DFT results

orthorhombic NbO4V (Cmmm)
functional: PET-OMat-S (machine-learned potential)
unit cell volume (12 atoms): 139.5 Å³

rhombohedral As2Fe3HfTi (R3m)
functional: r2SCAN meta-GGA
unit cell volume (hexagonal axes, 21 atoms): 284.0 Å³

Ag3AuCu2Sn2 (Amm2)
functional: DFT (PBE)
conventional cell volume: 286.4 Å³
number of formula units Z: 2

monoclinic MgMnO2Se2Sr2 (Cm)
functional: r2SCAN meta-GGA
volume of the conventional unit cell (Z = 2): 344.2 Å³

orthorhombic La3NiPt2Sn2Zn (Amm2)
functional: MACE-MPA-0 (machine-learned potential)
cell volume V (Z = 2): 414.5 Å³

cubic ordered GaAs0.25P0.75 (P-43m)
functional: revPBE+D3
unit cell volume: 172.1 Å³
number of atoms in the cell: 8
volume per atom: 21.51 Å³

tetragonal Au2CuIn (I4/mmm)
functional: HSE06 hybrid DFT
unit cell volume (8 atoms): 137.3 Å³

Sr2Sc7Hf2In3C3O2 (P4mm)
functional: DFT (PBEsol)
conventional cell volume: 358.0 Å³
number of atoms in the cell: 19
volume per atom: 18.84 Å³

monoclinic Si4Ti3V (Pm)
functional: DFT (PBE)
unit cell volume: 115.8 Å³
number of atoms in the cell: 8

trigonal SnTe4Zr (P3m1)
functional: rev-vdW-DF2
cell volume (Z = 1): 189.9 Å³
volume per atom: 31.65 Å³

tetragonal MnRuTa6 (I4/mmm)
functional: r2SCAN meta-GGA
cell volume (Z = 2): 263.8 Å³

rhombohedral ordered Sn0.5Ge0.5Se (R-3m)
functional: rev-vdW-DF2
volume of the conventional unit cell (hexagonal axes, 12 atoms): 309.1 Å³

rhombohedral Cl6In2NaY (R3)
functional: rev-vdW-DF2
cell volume V (hexagonal axes, Z = 3): 862.0 Å³
volume per atom: 28.73 Å³

monoclinic GaIrO5Sr (C2/c)
functional: r2SCAN meta-GGA
cell volume: 416.3 Å³
number of atoms in the cell: 32

tetragonal CSc2SnTi (P4/mmm)
functional: r2SCAN meta-GGA
volume of the conventional unit cell: 87.15 Å³
number of formula units Z: 1

triclinic Br8Hg2InTl (P-1)
functional: r2SCAN+rVV10
volume of the conventional unit cell (Z = 1): 387.2 Å³

rhombohedral MnSe6Ti3 (R-3)
functional: r2SCAN+rVV10
cell volume (hexagonal axes): 619.8 Å³
number of atoms in the cell: 30
volume per atom: 20.66 Å³

tetragonal AcBi2BrO4 (P4/mmm)
functional: r2SCAN+rVV10
unit cell volume: 151.0 Å³
number of atoms in the cell: 8

rhombohedral Mg2NSb (R-3m)
functional: r2SCAN+SOC
volume of the unit cell (hexagonal axes, Z = 3): 200.2 Å³

tetragonal AgNiZn2 (P4/mmm)
functional: r2SCAN+rVV10
cell volume: 53.33 Å³
number of formula units Z: 1
volume per atom: 13.33 Å³

monoclinic Al3Cd2GaS8 (C2)
functional: r2SCAN meta-GGA
unit cell volume (28 atoms): 636.7 Å³
volume per atom: 22.74 Å³

Pb6SiGeO2 (P4/mmm)
functional: HSE06 hybrid DFT
unit cell volume: 243.8 Å³
number of formula units Z: 1

tetragonal CaOSnSr2 (P4/mmm)
functional: SOGGA11-X
volume of the conventional unit cell (Z = 1): 129.0 Å³

CaRhGe3 (Cmmm)
functional: r2SCAN meta-GGA
unit-cell volume (20 atoms): 398.8 Å³